Simulation summary

With r²SCAN, we obtain for BaZn3Al2 [#63] an energy above hull of 23 meV/atom, a cohesive energy of 2.52 eV/atom, a states at Fermi level of 0.28 per eV per atom, an unenhanced Sommerfeld coefficient of 4.02 mJ/(mol K²) and a density of 5.23 g/cm³.